Calculations on Cr4Ru3CoPb4 [Imm2] with PBE yield a unit cell volume of 909.1 Å³ and a number of formula units Z of 4. With LAK, we obtain for Au$_{3}$RhMn$_{4}$Sb$_{4}$ [P-43m] a unit cell volume (12 atoms) of 267.7 Å³ and a volume per atom of 22.31 Å³. Calculations on MgCl$_{2}$ [P4$_{2}$/mnm] with HSE06 yield a unit cell volume of 131.8 Å³ and a number of formula units Z of 2. With r2SCAN, we obtain for orthorhombic perovskite TiMgO$_{3}$ a unit cell volume (Z = 4) of 196.8 Å³. Calculations on rock-salt TiN with PBE yield a unit cell volume (8 atoms) of 76.93 Å³ and a volume per atom of 9.616 Å³. Calculations on Ca2BiCrO6 [P21/c] with r²SCAN+U yield a unit cell volume of 243.2 Å³, a number of formula units Z of 2 and a volume per atom of 12.16 Å³. Calculations on V3N [P6322] with PET-OMat-S (machine-learned potential) yield a unit cell volume of 92.29 Å³, a number of atoms in the cell of 8 and a volume per atom of 11.54 Å³. With PBEsol, we obtain for GaRuZrMg [F-43m] a unit cell volume of 265.6 Å³ and a number of formula units Z of 4. With r2SCAN, we obtain for AlNi$_{4}$Ge$_{3}$ [Cm] a unit cell volume (Z = 2) of 210.2 Å³. With PET-OMat-S (machine-learned potential), we obtain for AgAu$_{2}$Ni$_{3}$Sb$_{2}$ [Amm2] a unit cell volume (16 atoms) of 276.1 Å³. Calculations on AgAl$_{2}$BaSi [I4mm] with r²SCAN+SOC yield a unit cell volume (10 atoms) of 222.2 Å³ and a volume per atom of 22.22 Å³. Calculations on CuY$_{2}$Mg [Cmmm] with HSE06 yield a unit cell volume of 198.3 Å³ and a number of atoms in the cell of 8.